DFT results

r2SCAN run on ordered ScPtIn₀.₅Ga₁.₅ [#8] finished: bulk resistivity times mean free path along the axis where the product is largest = 25.3 ×10⁻¹⁶ Ω m²
r2SCAN run on Hf₂Au₈Al [#71] finished: bulk resistivity times mean free path along the axis where the product is largest = 44.6 ×10⁻¹⁶ Ω m²
r2SCAN run on Cu4AgAu5 [P4/mmm] finished: bulk resistivity times mean free path along the axis where the product is largest = 10.9 ×10⁻¹⁶ Ω m²
r2SCAN run on Pd8Bi2P [Immm] finished: bulk resistivity times mean free path along the axis where the product is largest = 45.5 ×10⁻¹⁶ Ω m²
r2SCAN run on Ca₂YMg₉ [#166] finished: bulk resistivity times mean free path along the axis where the product is largest = 17.5 ×10⁻¹⁶ Ω m²
r2SCAN run on Sr₂Pd₂Pt [#71] finished: bulk resistivity times mean free path along the axis where the product is largest = 52.6 ×10⁻¹⁶ Ω m²
r2SCAN run on Ni₃Rh₄ [#71] finished: bulk resistivity times mean free path along the axis where the product is largest = 9.92 ×10⁻¹⁶ Ω m², current spin polarisation P = -17 %
r²SCAN+rVV10 run on Sr₂Ag₃AuSb₄ [#115] finished: bulk resistivity times mean free path along the axis where the product is largest = 123 ×10⁻¹⁶ Ω m²
r2SCAN run on ThRu₄B₄ [#142] finished: bulk resistivity times mean free path along the axis where the product is largest = 84.2 ×10⁻¹⁶ Ω m²
r2SCAN run on FeNi₂Pt [#119] finished: bulk resistivity times mean free path along the axis where the product is largest = 9.79 ×10⁻¹⁶ Ω m², current spin polarisation P = 69 %
r2SCAN run on RhPt [#123] finished: bulk resistivity times mean free path along the axis where the product is largest = 3.44 ×10⁻¹⁶ Ω m²
r2SCAN run on Ba₂Mg₄Zn₃Ga [#115] finished: bulk resistivity times mean free path along the axis where the product is largest = 45.6 ×10⁻¹⁶ Ω m², current spin polarisation P = 0.0 %
r2SCAN run on Zr2Zn2Al [P4/mbm] finished: bulk resistivity times mean free path along the axis where the product is largest = 21.3 ×10⁻¹⁶ Ω m²
r2SCAN run on nickel(II) sulfide [#136] finished: bulk resistivity times mean free path along the axis where the product is largest = 18.7 ×10⁻¹⁶ Ω m²
r2SCAN run on Sc₂Pd₉Te [#123] finished: bulk resistivity times mean free path along the axis where the product is largest = 36.0 ×10⁻¹⁶ Ω m²
r2SCAN run on Cu2Ag3Au4 [C2/m] finished: bulk resistivity times mean free path along the axis where the product is largest = 11.7 ×10⁻¹⁶ Ω m²
r2SCAN run on Ti₂GaSi₃ [#38] finished: bulk resistivity times mean free path along the axis where the product is largest = 29.5 ×10⁻¹⁶ Ω m²
r2SCAN run on Sc₃Hf₂Co₂ [#12] finished: bulk resistivity times mean free path along the axis where the product is largest = 39.9 ×10⁻¹⁶ Ω m²
r2SCAN run on Sr₄PtCu₃ [#25] finished: bulk resistivity times mean free path along the axis where the product is largest = 46.5 ×10⁻¹⁶ Ω m²
r2SCAN run on Nb₄NiBi₂ [#140] finished: bulk resistivity times mean free path along the axis where the product is largest = 27.9 ×10⁻¹⁶ Ω m²
r2SCAN run on BaAuGa₂Ge [#107] finished: bulk resistivity times mean free path along the axis where the product is largest = 38.3 ×10⁻¹⁶ Ω m²
r2SCAN run on CuNiSnS₄ [#74] finished: bulk resistivity times mean free path along the axis where the product is largest = 62.4 ×10⁻¹⁶ Ω m², current spin polarisation P = 100 %
r2SCAN run on Zr2Co2Si [C2/c] finished: bulk resistivity times mean free path along the axis where the product is largest = 23.1 ×10⁻¹⁶ Ω m²
r2SCAN run on HfTiPd [#107] finished: bulk resistivity times mean free path along the axis where the product is largest = 14.0 ×10⁻¹⁶ Ω m²
r2SCAN run on ordered Ba₀.₅Sr₀.₂₅Ca₀.₂₅ [#65] finished: bulk resistivity times mean free path along the axis where the product is largest = 402 ×10⁻¹⁶ Ω m²
r2SCAN run on Zr₆FeAu₂ [#189] finished: bulk resistivity times mean free path along the axis where the product is largest = 23.1 ×10⁻¹⁶ Ω m², current spin polarisation P = -9 %
r2SCAN run on Cr₂AsSe [#187] finished: bulk resistivity times mean free path along the axis where the product is largest = 41.7 ×10⁻¹⁶ Ω m², current spin polarisation P = 100 %
r2SCAN run on Ca2Ga5Al3 [P-4m2] finished: bulk resistivity times mean free path along the axis where the product is largest = 76.2 ×10⁻¹⁶ Ω m²
r2SCAN run on RuZn₅ [#71] finished: bulk resistivity times mean free path along the axis where the product is largest = 36.2 ×10⁻¹⁶ Ω m²
r2SCAN run on Pd4Au2Ga [P1] finished: bulk resistivity times mean free path along the axis where the product is largest = 18.7 ×10⁻¹⁶ Ω m²
r²SCAN+U run on K₃LiMn₂Cl₉ [#164] finished: bulk resistivity times mean free path along the axis where the product is largest = 311 ×10⁻¹⁶ Ω m², current spin polarisation P = 100 %
r²SCAN+rVV10 run on ZrSnSe₃S [#31] finished: bulk resistivity times mean free path along the axis where the product is largest = 875 ×10⁻¹⁶ Ω m²